BiIn3Te4 (Immm) | r2SCAN+rVV10 | ε″(633 nm) 23
Fe4Co3 (R-3m) | DFT (r2SCAN) | Re ε<sub>r</sub> at 633 nm wavelength 0.28 | ε″(633 nm) 17